First-principles data

- Bi16Ge16IrTe47 [Cm]: r2SCAN+rVV10 volume of the conventional unit cell (160 atoms) 5309 Å³
- Mo$_{2}$N [P6$_{3}$/mmc]: optB88-vdW conventional cell volume 73.51 Å³, number of formula units Z 2
- BaCaCu2P2 [P-3m1]: r2SCAN+SOC conventional cell volume 124.0 Å³, number of formula units Z 1, volume per atom 20.67 Å³
- LaNi2RuB2 [Cccm]: DFT (r2SCAN) unit-cell volume (24 atoms) 293.3 Å³
- Ba$_{2}$AuAlO$_{4}$ [P4/mmm]: DFT (PBEsol) cell volume (8 atoms) 122.3 Å³
- Au3Cu7 [C2/m]: EAM (force field) volume of the conventional unit cell (Z = 2) 264.1 Å³
- layered monoclinic GeS$_{2}$: rVV10 unit cell volume (Z = 16) 1251 Å³
- Hg$_{2}$Mn$_{2}$STe$_{3}$ [Pmmm]: DFT (r2SCAN) volume of the conventional unit cell 202.7 Å³, number of formula units Z 1, volume per atom 25.33 Å³
- Zn$_{5}$In$_{2}$S$_{8}$ [I$\bar{4}$m2]: DFT (r2SCAN) unit-cell volume 648.0 Å³, number of formula units Z 2, volume per atom 21.60 Å³
- CrFe$_{3}$Se$_{4}$ [P$\bar{4}$3m]: OFR2 (remark: doubtful) unit cell volume 167.3 Å³, number of atoms in the cell 8
- CsLiWO4 [F-43m]: rev-vdW-DF2 cell volume (28 atoms) 609.0 Å³
- Pb$_{4}$SSe$_{2}$Te [I$\bar{4}$2m]: DFT (PBEsol) unit cell volume (16 atoms) 631.4 Å³
- TaAl3 [C2/m]: DFT (r2SCAN) cell volume (16 atoms) 268.2 Å³, volume per atom 16.76 Å³
- ZrWMo [Imma]: DFT (PBEsol) unit cell volume (Z = 4) 215.4 Å³
- CsIn$_{2}$ClBr$_{2}$ [I4/mmm]: DFT (r2SCAN) volume of the unit cell (12 atoms) 465.1 Å³, volume per atom 38.76 Å³
- Gd$_{2}$Mn$_{2}$C$_{3}$ [C2/m]: DFT (r2SCAN) unit cell volume (14 atoms) 190.7 Å³, volume per atom 13.62 Å³